| formula | space group | theory | result |
|---|---|---|---|
| tavorite-type LVPF | - | r2SCAN+U | mean Bader charge (Li) 0.92 e; mean Bader charge (V) 2.08 e; mean Bader charge (P) 3.89 e; mean Bader charge (O) -1.53 e; mean Bader charge (F) -0.78 e |
| Ta$_{2}$RhIrSn$_{2}$ | Pm | r2SCAN | mean Bader charge (Ta) 1.44 e; mean Bader charge (Rh) -1.52 e; mean Bader charge (Ir) -1.90 e; mean Bader charge (Sn) 0.27 e |
| FeNi$_{2}$InN | P4/mmm | r2SCAN | mean Bader charge (Fe) 0.60 e; mean Bader charge (Ni) 0.20 e; mean Bader charge (In) 0.35 e; mean Bader charge (N) -1.34 e |
| Sr5PtAu | P21/m | r2SCAN | mean Bader charge (Sr) 0.95 e; mean Bader charge (Pt) -2.50 e; mean Bader charge (Au) -2.26 e |
| Zn3B7O13Cl | R3c | r2SCAN | mean Bader charge (Zn) 1.40 e; mean Bader charge (B) 2.44 e; mean Bader charge (O) -1.58 e; mean Bader charge (Cl) -0.66 e |
| CaUSbO2 | I4mm | r2SCAN | mean Bader charge (Ca) 1.53 e; mean Bader charge (U) 2.30 e; mean Bader charge (Sb) -1.22 e; mean Bader charge (O) -1.31 e |
| CsRb3Mg2Pb2 | Pm | r2SCAN | mean Bader charge (Cs) 0.63 e; mean Bader charge (Rb) 0.69 e; mean Bader charge (Mg) 0.98 e; mean Bader charge (Pb) -2.33 e |
| MnV2(PO4)3 | C2/c | r2SCAN+U | mean Bader charge (Mn) 1.63 e; mean Bader charge (V) 2.21 e; mean Bader charge (P) 3.91 e; mean Bader charge (O) -1.48 e |
| Ba4Te3 | R-3m | r2SCAN+rVV10 | mean Bader charge (Ba) 1.20 e; mean Bader charge (Te) -1.46 e |
| Dy$_{2}$(SO$_{3}$)$_{2}$(SO$_{4}$)·2H$_{2}$O | C2/c | r2SCAN | mean Bader charge (Dy) 2.34 e; mean Bader charge (H) 0.64 e; mean Bader charge (S) 3.12 e; mean Bader charge (O) -1.38 e |
| PrRhIn5 | P4/mmm | r2SCAN | mean Bader charge (Pr) 1.23 e; mean Bader charge (Rh) -0.99 e; mean Bader charge (In) -0.05 e |
| HfZrBi4 | I422 | r2SCAN+rVV10 | mean Bader charge (Hf) 1.16 e; mean Bader charge (Zr) 1.15 e; mean Bader charge (Bi) -0.58 e |